Simulation summary

crystal  symmetry  method  result
SrGa2O4  No. 14  DFT-r2SCAN  unit cell volume (56 atoms) 803.6 Å³
CdPdCl6  R3  DFT-r2SCAN  unit cell volume (hexagonal axes) 625.4 Å³; number of atoms in the cell 24; volume per atom 26.06 Å³
W3MoO12  No. 75  DFT-PBE  unit cell volume 221.0 Å³; number of formula units Z 1
LuSc3AlN5  No. 160  DFT-PBE  unit cell volume (hexagonal axes, 30 atoms) 339.1 Å³
RbK3Lu3HfO7N  Pmc21  r2SCAN+rVV10  unit cell volume 968.3 Å³; number of atoms in the cell 64
Dy2O2Se  No. 164  DFT-HSE06  unit cell volume (5 atoms) 86.85 Å³
SnPb3S3Se  Pmmm  WC  unit cell volume (8 atoms) 210.9 Å³
Ag2AuVS4  No. 121  MACE-MPA-0 (machine-learned potential)  unit cell volume (16 atoms) 362.4 Å³
NbSb2  No. 12  DFT-r2SCAN  unit cell volume (Z = 4) 275.3 Å³
MgPtAu4  No. 65  DFT-r2SCAN  unit cell volume 202.2 Å³; number of formula units Z 2; volume per atom 16.85 Å³
HgF2  Fm-3m  DFT-r2SCAN  unit cell volume 171.1 Å³; number of formula units Z 4
K4NdDy3Te8  No. 166  r2SCAN+rVV10  unit cell volume (hexagonal axes) 1694 Å³; number of atoms in the cell 48
KCdSbSe3  No. 11  r2SCAN+rVV10  unit cell volume 363.7 Å³; number of formula units Z 2
Mg3PtGa3  No. 12  DFT-r2SCAN  unit cell volume (Z = 4) 506.8 Å³
FeNi2Pt6  No. 69  DFT-r2SCAN  unit cell volume (36 atoms) 504.4 Å³
Sc11Nb3O24  No. 1  DFT-HSE06  unit cell volume (38 atoms) 429.8 Å³
MoNbCo6  No. 123  PET-OMat-S (machine-learned potential)  unit cell volume 94.31 Å³; number of formula units Z 1
Ga3In2AsSb4  Cm  PET-OMat-S (machine-learned potential)  unit cell volume 622.3 Å³; number of formula units Z 2; volume per atom 31.11 Å³
α-Sn  No. 227  DFT-PBEsol  unit cell volume 278.6 Å³; number of atoms in the cell 8; volume per atom 34.83 Å³
CdZn5O6  P3m1  WC  unit cell volume (Z = 1) 149.4 Å³; volume per atom 12.45 Å³
Ba4Sn2SeS7  P1  MACE-MPA-0+D3(BJ) (machine-learned potential)  unit cell volume 416.7 Å³; number of formula units Z 1
Li2CaAu2As2  R-3m  DFT-r2SCAN  unit cell volume (hexagonal axes) 393.5 Å³; number of formula units Z 3
La2Al2Ge  No. 63  DFT-PBEsol  unit cell volume 498.6 Å³; number of atoms in the cell 20
NbMo3  No. 123  PET-OMAD-S (machine-learned potential)  unit cell volume 63.20 Å³; number of formula units Z 1; volume per atom 15.80 Å³